First-principles data

FeGaLa2O6 in P21/c, (111) facet | the study of adsorption in HSE06+D4 (starting from r²SCAN's structures) | adsorption energy of OH by HSE06+D4: 0.257 eV